[r2SCAN+rVV10] La6Sb3As2P (C2/m): C44 = 63.1 GPa, C55 = 32.2 GPa, C66 = 29.1 GPa, C15 = 15.3 GPa, C25 = -8.7 GPa, C35 = -8.1 GPa
[r2SCAN] CaAl2S4 (Fddd, no. 70): B/G = 1.77, speed of longitudinal sound waves = 5.89 km s⁻¹, transverse sound velocity = 3.34 km s⁻¹, average sound speed v_avg = 3.72 km s⁻¹, θD = 395 K, κph,min = 0.89 W/mK
[WC] Hg6SeTe5 (P-4m2): formation enthalpy = -0.17 eV atom⁻¹
[HSE12s] MgZr3 (Fmmm, no. 69): calculated Eg = 0.00 eV
[r2SCAN shifted to the HSE06 gap] ThTiO4 (I41/amd, no. 141): refractive index extrapolated to infinite wavelength = 1.99, electronic part of the relative permittivity (εel) = 3.94, real part of the complex refractive index at 589 nm = 2.02, optical birefringence (λ → ∞) = 0.149, refractive-index anisotropy at 589 nm = 0.160, νd = 37
[r2SCAN] TiNiSi-type TbPdAl: bulk modulus K = 104 GPa
[r2SCAN] YMgZr2 (P4mm, no. 99): Y 4d electron count per atom (filled states) = 2.4, occupied Y 4d band centre relative to EF = -1.14 eV, Zr 4d electron count per atom (filled states) = 3.1, occupied Zr 4d band centre relative to EF = -1.39 eV
[r2SCAN with HSE06 band edges] LuY3O6 (C2, no. 5), point defect N_O, site 4c at 0.14 0.38 0.26 (remark: further charges may be stable): ZPL energy for electron capture by the 0 charge state = 3.18 eV, E_rel (e⁻ capture at q = 0) = 1.10 eV, average phonon energy for electron capture in charge state 0 = 50 meV, lower limit of the Huang-Rhys parameter for electron capture at q = 0 = 22.0, luminescence peak if a centre of charge 0 captures an electron radiatively = 2.08 eV